Compound & Symmetry & Theory & E$_f$ [eV atom⁻¹] \\
\hline
tetragonal Zr$_2$IrIn & P4/mmm, tetragonal & r²SCAN & -0.6 \\